Simulation summary

crystal & symmetry & system & method & remark & result & experiment \\
\hline
AsH & #40 & - & r²SCAN+D3(BJ) & - & minimum optical phonon frequency ω$_{min}$ at the Γ point (imaginary modes negative) 50.55 1/cm & - \\
Ga$_{4}$TeSe$_{3}$ & #156 & - & TASK & - & calculated E$_{g}$,dir^TASK − E$_{g}$,fund^TASK 0.00 eV & - \\
GeSi$_{6}$C & #38 & V$_{Si}^{×}$ (next to 1 C), 64-atom cell, chemical potentials of the pure elements & PBEsol & - & formation energy E$_{f}$ 1.6 eV & - \\
Ni$_{14}$PtSn & #38 & recoil-free γ-ray resonance absorption by tin-119 & r2SCAN & - & Sn isomer shift relative to CaSnO$_{3}$ or SnO$_{2}$ 1.32 mm/s; ΔE$_{Q}$(Sn) -0.44 mm/s; main component V$_{zz}$ of the EFG tensor at Sn 4.86 ×10²¹ V/m²; Sn quadrupolar asymmetry parameter η$_{Q}$ 0.72 & - \\
MnGaAlSe4 & I-4 & - & GW (G0W0 from r²SCAN) & - & calculated lowest direct bandgap 3.49 eV; calculated SOC-corrected band gap 3.41 eV; Z$_{VBM}$ 0.76; spectral weight of the quasiparticle peak at the CBM 0.75 & - \\
CaFe$_{2}$O$_{2}$(AsO$_{4}$)$_{2}$ & #12 & - & r²SCAN+U & - & electron m* (∥ b) 2.9 m_0; electron mass in a direction 8° away from the perpendicular to the b–c plane 47 m_0 & - \\
AgCrTaS4 & Imma & - & r2SCAN & - & net magnetization 0.5 μB/atom & - \\
TlSr$_{2}$YBr$_{8}$ & #10 & - & r²SCAN+rVV10 shifted to the HSE06 gap & - & long-wavelength index of refraction 1.83; electronic dielectric constant 3.34; refractive index at a wavelength of 589 nm 1.87; Δn(λ → ∞) 0.046; optical anisotropy Δn (589 nm) 0.054; Abbe number 26 & - \\
B19′ ZrCu & - & - & r2SCAN & - & real part of the dielectric function at 633 nm -6.8; dielectric loss factor ε″ at 633 nm wavelength 18 & - \\
CaAl$_{4}$S$_{7}$ & #31 & H$_{i}$ & r²SCAN with HSE06 band edges & - & (+1/-1) level relative to the valence band maximum 2.46 eV; (+1/-1) level's depth below the conduction band minimum 2.06 eV & - \\
MgNiCo$_{2}$O$_{6}$ & #2 & - & r2SCAN & - & Weiss temperature -186 K & - \\
brookite TiO$_{2}$ & - & - & r²SCAN+U & - & calculated electronic band gap 2.8 eV & band gap 3.2 eV (brookite, direct) \\
Cu$_{4}$Sb & #87 & recoil-free γ-ray resonance absorption by antimony-121 & r2SCAN & - & Sb IS vs. InSb 0.78 mm/s; Sb quadrupole coupling constant 1.54 mm/s; main component V$_{zz}$ of the EFG tensor at Sb -3.50 ×10²¹ V/m²; Sb quadrupolar asymmetry parameter η$_{Q}$ 0.00 & - \\
Ca2MgO3 & P-3m1 & interstitial H & r²SCAN with HSE06 band edges & - & (+1/-1) level relative to the valence band maximum 3.91 eV; (+1/-1) level's depth below the conduction band minimum 1.82 eV & - \\
NiRhSi & #129 & - & r2SCAN & - & modulus of elasticity in shear 79.1 GPa; elastic modulus 214 GPa; Poisson ratio 0.35; calculated density 8.71 g cm⁻³; bulk modulus B 235 GPa; universal anisotropy factor A$_{U}$ 1.3 & - \\
MnAmSe$_{3}$ & #63 & - & r2SCAN & - & mean Bader atomic volume of manganese 11.3 Å3; mean Bader atomic volume of americium 20.4 Å3; mean Bader atomic volume of selenium 26.7 Å3 & - \\
Nb$_{3}$Te$_{4}$ & #176 & Mg$_{Nb}$, 1 in every 18 substituted & LDA & - & DOS within ~0.4 eV of E$_{F}$ 0.468 states/eV per atom & - \\
EuThF6 & Cmme & - & r2SCAN & - & average volume per atom 16 Å³ per atom & - \\
YMn₃Al₄O₁₂ & No. 204 & (211)-oriented surface, O termination above MnAl (out of YMnAl₂) and O, from the bulk band edges & r²SCAN+U & - & surface electron affinity 4.3 eV & - \\
Y$_{6}$TeS$_{12}$ & #148 & - & r2SCAN & - & n(Y 4d) per atom summed over filled states 1.7; n(Te 5s) per atom summed over filled states 1.7; Te 5s-band center vs. E$_{F}$ (occupied states) -12.48 eV; n(Te 5p) per atom summed over filled states 3.0; n(S 3p) per atom summed over filled states 4.7; S 3p-band center vs. E$_{F}$ (occupied states) -1.90 eV & - \\
Ta$_{8}$Fe & #139 & - & r2SCAN & - & site-averaged Fe spin moment m$_{s}$ in atom-centred spheres 1.80 μB & - \\
MgZnTe$_{2}$ & #8 & - & r²SCAN+rVV10 and r²SCAN & - & C11 72.0 GPa; C12 28.2 GPa; C13 34.1 GPa; C22 69.0 GPa; C23 33.5 GPa; C33 67.4 GPa & - \\
HfNiRhPt & #47 & - & r2SCAN & - & K$_{0}$ 227 GPa & - \\
W$_{2}$Ru$_{5}$SiB$_{2}$ & #127 & - & r2SCAN & metallic, and in good metals electrons carry most of the heat & ratio of bulk to shear moduli (K/G) 1.75; speed of sound (longitudinal) 6.81 km s⁻¹; transverse acoustic velocity 3.87 km s⁻¹; average speed of sound 4.31 km s⁻¹; Debye temperature θ$_{D}$ 558 K; κ$_{min}$ 1.5 W/(m·K) & - \\